[r2SCAN+U+rVV10] Cl5Mn2 (Cc): total spin moment = 0.00 μB per formula unit
[r2SCAN+U] YbCu3Fe4O12 (Im-3): total spin moment = 0.99 μB per formula unit
[PBE+U] Al6Ba2FeO12 (R-3) (remark: another spin order may be lower): total spin moment = 4.0 μB per formula unit
[GGA-PBE] AgLuSn (P63mc): total spin moment = 0.00 μB per formula unit
[r²SCAN] GdAg15Al7[BO3(OH)](BO4)7 (P1) (remark: the magnetic order is undecided): total spin moment = 7.00 μB per formula unit
[r2SCAN+rVV10] Pd3S8 (R-3): total spin moment = 0.00 μB per formula unit
[HSEsol] MnPtTiZn (I-4m2): total spin moment = 0.00 μB per formula unit
[HSE] CoC4N2H4I2 (Cmmm) (remark: another spin order may be lower): total spin moment = 1.00 μB per formula unit
[r²SCAN] Be8HNi8 (P4/mmm): total spin moment = 0.00 μB per formula unit
[r2SCAN+rVV10] CsCe2As3 (P-3m1): total spin moment = 0.00 μB per formula unit
[r²SCAN] InRhSn (F-43m): total spin moment = 0.00 μB per formula unit
[r²SCAN] MgO7S2 (P1): total spin moment = 0.00 μB per formula unit
[r²SCAN] Ta2WOs (Fm-3m): total spin moment = 0.00 μB per formula unit
[r²SCAN] Al5CoCu3 (I-4m2) (remark: another spin order may be lower): total spin moment = 1.66 μB per formula unit
[r²SCAN] AuBa6Pt (P-31c): total spin moment = 0.50 μB per formula unit
[r2SCAN+D4] BiBr2Sb (C2/m): total spin moment = 0.00 μB per formula unit